First-principles data

orthorhombic intermetallic Ta5W6Mo (Immm, #71), (001) face, 20.3 Å thick by SevenNet-0 (machine-learned potential) → surface energy σ 3.2 J/m²
tetragonal silver magnesium indium selenide AgMg2InSe4 (I-42m, #121), (101) face, outermost layer a half-occupied layer of Ag, subsurface Se by r2SCAN+rVV10 → occupied surface-state energy referenced to the valence band top 0.33 eV, mean in-plane tensile surface stress 0.0 N/m
IrPtSn2 (Pmma), 193Ir Mössbauer spectrum by r2SCAN → isomer shift (IS) at the Ir site relative to Ir metal -0.24 mm/s
monoclinic mercurous tungstate (C2/c, #15) by r2SCAN → ΔE_hull 0.0 meV/atom, cohesive energy E_c 4.39 eV atom⁻¹, density 9.39 g cm⁻³, formation energy with SOC -1.483 eV atom⁻¹ [experiment: Hg2WO4 (phase not stated): formation enthalpy = -958 kJ/mol (298 K)]
orthorhombic intermetallic Ba2AlSn2 (Ibam, #72) by r2SCAN → DOS at the Fermi level 0.51 per eV per atom
monolayer PdS2 on TaSe2 by r2SCAN+rVV10 with HSE06 band edges (remark: this method failed a lab check: a barrier's change between two contacts, against spectra) → barrier height Φ_Bn 1.43 eV, barrier height Φ_Bp 0.807 eV
cubic vanadium chromium manganese germanide VCrMnGe (F-43m, #216) by r2SCAN (remark: doubtful) → electronic DOS in a window of about ±0.2 eV centered on the Fermi energy 0.521 states/eV per atom, mean Fermi velocity ⟨v_F⟩ 2.569 10⁵ m/s, near-E_F spin polarization -99.71 %, highest spin moment of any atom 1.847 μ_B
MgGa2SnAs4 (I-42m), holes by r2SCAN+SOC (remark: The undoped crystal's own electrons and holes change the coefficient by 10 μV/K or more up to 10¹⁸ per cm³ at 900 K, and the second set's often at heavier doping and lower temperature too. Those values hang on the gap, and on giving electrons and holes the same relaxation time. r2SCAN usually makes a gap too narrow. HSE06 gives these bands a gap of 1.10 eV) → max. power factor/τ (Seebeck magnitude ≥ 100 μV/K, T = 300 K) 6.9 ×10¹⁰ W/(m K² s), max. power factor/τ (Seebeck magnitude ≥ 100 μV/K, T = 600 K) 30 ×10¹⁰ W/(m K² s)
orthorhombic copper chromium hafnium sulfide CuCrHfS4 (Imma, #74), T = 300 K by r2SCAN → frequency at 50% cumulative lattice thermal conductivity 38 cm-1, frequency at 90% cumulative lattice thermal conductivity 121 cm-1
PtPdSn4 (P4/mmm), Cu substituting for Pt, 1 in 4 by r2SCAN+D3(BJ) → electronic DOS in a window of about ±0.4 eV centered on the Fermi energy 0.347 states/eV per atom
Hf5TaC6 (C2/m), dilute S solute by r2SCAN (remark: it replaces C; with a chemical potential of -1.38 eV for the replaced atom) → ΔH_sol (elemental solute reference) -1.48 eV
tetragonal rubidium gold oxide RbAuO (I4/mmm, #139) by r2SCAN → number of 4p electrons per rubidium atom in filled states 6.0, VBM-referenced center of mass of the occupied Rb 4p partial DOS -10.67 eV, number of 5d electrons per gold atom in filled states 9.4, VBM-referenced center of mass of the occupied Au 5d partial DOS -3.08 eV, number of 2p electrons per oxygen atom in filled states 5.1, VBM-referenced center of mass of the occupied O 2p partial DOS -3.05 eV
tetragonal Rb5LiO2Te (P4/mmm, #123), vacancy on the oxygen sublattice, under the most favorable growth conditions for the defect by r2SCAN+rVV10 with HSE06 band edges (remark: further charges may be stable) → defect formation energy of the +2 charge state for E_F at the valence band edge -0.71 eV, defect formation energy of the +1 charge state for E_F at the valence band edge -0.62 eV, defect formation energy of the 0 charge state for E_F at the valence band edge 0.72 eV
orthorhombic mercury niobium oxide HgNb2O6 (Pbcn, #60) by r2SCAN → net magnetization 0.0 μB per atom
triclinic C9H16B9NO (P-1, #2) by r2SCAN+rVV10 → effective mass of holes at 20° to the ac-plane normal 14 m_e
hexagonal zirconium oxide Zr3O (P6_322, #182), (11-22) face by r2SCAN → WF 3.2 eV
Bi2OS2(001) (P4/nmm)/MgSe(100) (Fm-3m) junction by r2SCAN+rVV10 → work of separation 0.833 J/m², minimum atom–atom distance between film and substrate 2.70 Å, interfacial dipole -0.0683 eV
Mg3HgO4 (Pmn21) by HSE06 → minimum vertical separation between the two lowest conduction bands near the CBM (HSE06, up to 5 eV) 2.37 eV
cubic intermetallic HfNi4Cu (F-43m, #216) by r2SCAN → density of states at the Fermi energy including spin-orbit interaction 0.60 per eV per atom, E_coh (SOC) 5.04 eV atom⁻¹
tetragonal Pu2SbTe (P4/mmm, #123) by r2SCAN+rVV10 → Drude plasma frequency 1.76 eV, root mean square (RMS) electron velocity on the Fermi surface 1.52 ×10⁵ m/s, ρ_0 × λ 29.5 ×10⁻¹⁶ Ω m², lowest Drude plasma frequency 1.41 eV, ω_p,max 1.92 eV, electrical resistivity times electron mean free path (ρ·λ) for transport along the best axis 25.3 ×10⁻¹⁶ Ω m²
I4/mcm Ba3SiO5(110) on I41/amd TiO2(101) by r2SCAN+rVV10 with HSE06 band edges → valence band offset of Ba3SiO5 with respect to TiO2 0.888 eV, conduction band offset of Ba3SiO5 with respect to TiO2 2.23 eV
HfTiS4 (P2/m) by HSE06+SOC → intrinsic Seebeck coefficient along the direction of highest electrical conductivity at 600 K -389 μV/K, intrinsic Seebeck coefficient along the direction of highest electrical conductivity at 900 K -214 μV/K, S (undoped, second-best conducting axis, 600 K) 865 μV/K, S (undoped, second-best conducting axis, 900 K) 24 μV/K, intrinsic thermopower along the third most conductive direction at 600 K -40 μV/K, intrinsic thermopower along the third most conductive direction at 900 K 634 μV/K
tetragonal calcium platinum oxide Ca3PtO4 (I4/mmm, #139) by SCAN → theoretical minimum direct band gap 2.948 eV
BaCl2(001) (Pnma)/PbCl2(001) (Pnma) heterojunction by r2SCAN+rVV10 with HSE06 band edges → valence band offset of BaCl2 with respect to PbCl2 0.0950 eV, conduction band offset of BaCl2 with respect to PbCl2 2.09 eV